PET-MAD-S 1.6 (machine-learned potential) gives V5MoSi2 (P-4m2) a unit cell volume of 104.8 Å³, a number of atoms in the cell of 8 and a volume per atom of 13.10 Å³.

r²SCAN+rVV10 gives SrSbS3 (Cc) a unit cell volume of 1122 Å³ and a number of formula units Z of 8.

CHGNet 0.3.0 (machine-learned potential) predicts that LaYLu2O6 (Pm) has a unit cell volume of 140.5 Å³, a number of atoms in the cell of 10 and a volume per atom of 14.05 Å³.

MACE-MPA-0+D3(BJ) (machine-learned potential) gives Mg2GeZnO4 (Pmm2) a unit cell volume (8 atoms) of 88.34 Å³.

hybrid DFT (HSE06) gives Zn2Sc2Zr (I4/mmm) a unit cell volume (10 atoms) of 201.9 Å³ and a volume per atom of 20.19 Å³.

DFT (r2SCAN) predicts that Cd2Si2As3P (C2) has a unit cell volume of 371.5 Å³ and a number of atoms in the cell of 16.

PET-OMat-S (machine-learned potential) gives PdNiGe2 (P21/m) a unit cell volume of 121.5 Å³ and a number of atoms in the cell of 8.

rSCAN predicts that TaMo2B6 (R-3m) has a unit cell volume (hexagonal axes) of 240.2 Å³ and a number of formula units Z of 3.